Al2SiTe (I-42d)
functional: HSE06
a-axis lattice thermal conductivity at room temperature (BTE, HSE06): 16.50 W/m·K
lattice contribution to the thermal conductivity along b at room temperature (Boltzmann transport, HSE06 hybrid functional): 16.50 W/m·K
c-axis κl at room temperature obtained by solving the BTE at the HSE06 level: 15.06 W/m·K
κ-weighted median phonon MFP (HSE06, BTE, 300 K): 193.2 nm
direction-averaged LTC in the isotopically pure limit at room temperature (phonon BTE at the HSE06 level): 16.82 W/m·K
Γ_4ph/Γ_total of heat-carrying modes (300 K, BTE, HSE06): 7.7 %

InVO4 (Cmcm)
functional: HSE06
a-axis lattice thermal conductivity at room temperature (BTE, HSE06): 14.01 W/m·K
lattice contribution to the thermal conductivity along b at room temperature (Boltzmann transport, HSE06 hybrid functional): 9.65 W/m·K
c-axis κl at room temperature obtained by solving the BTE at the HSE06 level: 10.35 W/m·K
κ-weighted median phonon MFP (HSE06, BTE, 300 K): 76.4 nm
direction-averaged LTC in the isotopically pure limit at room temperature (phonon BTE at the HSE06 level): 11.35 W/m·K
Γ_4ph/Γ_total of heat-carrying modes (300 K, BTE, HSE06): 5.9 %